Calculated properties

Q: What does PBE+D3(BJ) give for trigonal Mo2ReS6 (No. 156)?
A: The volume of the conventional unit cell is 154.3 Å³, the number of atoms in the cell is 9 and the volume per atom is 17.14 Å³.

Q: What does PET-OMat-S (machine-learned potential) give for W2Co3Pt4 (C2/m)?
A: The volume of the conventional unit cell is 251.7 Å³, the number of formula units Z is 2 and the volume per atom is 13.98 Å³.

Task: estimate the DFT-PBEsol result for vacancy-ordered double perovskite cesium hexachlorotitanate.
Answer: volume of the conventional unit cell (36 atoms) 1048 Å³

Task: estimate the DFT-PBEsol result for hexagonal LiPt (No. 187).
Answer: volume of the conventional unit cell 26.96 Å³, number of atoms in the cell 2 and volume per atom 13.48 Å³

Task: estimate the DFT-HSE06 result for tetragonal SnGe7 (No. 121).
Answer: volume of the conventional unit cell 315.7 Å³ and number of formula units Z 2

Q: What does DFT-PBE give for cubic Cr3Re (No. 223)?
A: The volume of the conventional unit cell (8 atoms) is 101.4 Å³ and the volume per atom is 12.68 Å³.

Q: What does r2SCAN+rVV10 give for orthorhombic Ti3B4Bi2 (No. 71)?
A: The volume of the conventional unit cell (Z = 2) is 257.9 Å³ and the volume per atom is 14.33 Å³.

Q: What does DFT-HSE06 give for tetragonal MnFeAl (No. 129) (remark: doubtful)?
A: The volume of the conventional unit cell is 86.95 Å³, the number of formula units Z is 2 and the volume per atom is 14.49 Å³.

Task: estimate the DFT-PBEsol result for monoclinic Y3Ga2Sn2 (No. 12).
Answer: volume of the conventional unit cell 335.0 Å³ and number of formula units Z 2

Task: estimate the HSE06+D3 result for rhombohedral CdAlSbS (No. 160).
Answer: volume of the conventional unit cell (hexagonal axes, Z = 3) 314.4 Å³

Q: What does MS-B86bl give for hexagonal Ti4AuHgC2 (No. 187)?
A: The volume of the conventional unit cell is 114.3 Å³ and the number of formula units Z is 1.

Task: estimate the MACE-MPA-0 (machine-learned potential) result for Ni6AlSb (Pmm2).
Answer: volume of the conventional unit cell (Z = 1) 96.73 Å³

Q: What does PET-MAD-S 1.6 (machine-learned potential) give for 4H-barium ruthenate?
A: The volume of the conventional unit cell is 268.7 Å³, the number of formula units Z is 4 and the volume per atom is 13.44 Å³.

Q: What does PET-MAD-S 1.6 (machine-learned potential) give for monoclinic Ca2Pd6Sb (No. 12)?
A: The volume of the conventional unit cell (18 atoms) is 344.4 Å³ and the volume per atom is 19.13 Å³.

Task: estimate the rev-vdW-DF2 result for hexagonal WTi3Se8 (No. 187).
Answer: volume of the conventional unit cell (12 atoms) 258.2 Å³

Task: estimate the DFT-r2SCAN result for monoclinic lanthanum gadolinium oxide (No. 14).
Answer: volume of the conventional unit cell (20 atoms) 306.6 Å³

Q: What does DFT-HSE06 give for Hf2VPt (P4/mmm)?
A: The volume of the conventional unit cell (4 atoms) is 71.13 Å³.

Q: What does BEEF-vdW give for cubic TaCu3 (No. 225)?
A: The volume of the conventional unit cell is 218.3 Å³ and the number of formula units Z is 4.

Task: estimate the DFT-r2SCAN result for rhombohedral K4MnOF4 (No. 160).
Answer: volume of the conventional unit cell (hexagonal axes, Z = 6) 1034 Å³ and volume per atom 17.23 Å³

Task: estimate the DFT-r2SCAN result for triclinic SrCd(SeCN)4 (No. 2).
Answer: volume of the conventional unit cell (14 atoms) 314.3 Å³

Task: estimate the MACE-MPA-0 (machine-learned potential) result for rhombohedral MgCdZn4S6 (No. 160).
Answer: volume of the conventional unit cell (hexagonal axes, Z = 3) 779.9 Å³ and volume per atom 21.66 Å³

Task: estimate the r2SCAN+SOC result for Mg3NbIr4 (P4/mmm).
Answer: volume of the conventional unit cell 120.2 Å³ and number of formula units Z 1

Task: estimate the DFT-PBE result for rhombohedral Li2BiNbS6 (No. 146).
Answer: volume of the conventional unit cell (hexagonal axes) 634.6 Å³ and number of formula units Z 3

Q: What does DFT-PBEsol give for tetragonal Zr8Co2NiPt (No. 89)?
A: The volume of the conventional unit cell is 217.8 Å³ and the number of atoms in the cell is 12.

Task: estimate the r2SCAN+rVV10 result for Mg3W3Si4O10S6F2 (P-1).
Answer: volume of the conventional unit cell (56 atoms) 772.2 Å³

Q: What does rSCAN give for PdIn2 (Fm-3m)?
A: The volume of the conventional unit cell (Z = 4) is 260.9 Å³.

Q: What does PET-OMat-S (machine-learned potential) give for tetragonal MnFeNi2 (No. 139)?
A: The volume of the conventional unit cell (8 atoms) is 90.28 Å³ and the volume per atom is 11.29 Å³.

Task: estimate the DFT-r2SCAN result for tetragonal UAu2Al2 (No. 129).
Answer: volume of the conventional unit cell (Z = 2) 199.5 Å³

Task: estimate the DFT-r2SCAN result for rhombohedral Sc4Rh2Ir (No. 166).
Answer: volume of the conventional unit cell (hexagonal axes) 391.2 Å³ and number of formula units Z 3

Q: What does DFT-r2SCAN give for monoclinic CsRbO2Cl (No. 8)?
A: The volume of the conventional unit cell (Z = 2) is 293.5 Å³ and the volume per atom is 29.35 Å³.

Task: estimate the DFT-r2SCAN result for orthorhombic BaCaSn2 (No. 31).
Answer: volume of the conventional unit cell 278.4 Å³ and number of formula units Z 2

Q: What does DFT-PBEsol give for hexagonal diamond tin (No. 194)?
A: The volume of the conventional unit cell is 139.5 Å³, the number of atoms in the cell is 4 and the volume per atom is 34.88 Å³.